Simulation summary

Sc2 Te1 (Immm, orthorhombic); r2SCAN meta-GGA; energy above the convex hull: 54 meV/atom; E$_{coh}$: 4.31 eV atom⁻¹; DOS at E$_F$: 0.56 per eV per atom; band-structure Sommerfeld coefficient γ$_{band}$: 3.99 mJ/(mol K²); calculated density: 4.98 g/cc; E$_{form}$ (SOC): -0.864 eV atom⁻¹
Hf1 Pt1 Zn2 (Cmcm, orthorhombic); r2SCAN meta-GGA; energy above the convex hull: 106 meV/atom; E$_{coh}$: 4.33 eV atom⁻¹; DOS at E$_F$: 0.52 per eV per atom; band-structure Sommerfeld coefficient γ$_{band}$: 4.92 mJ/(mol K²); calculated density: 12.82 g/cc; E$_{form}$ (SOC): -0.585 eV atom⁻¹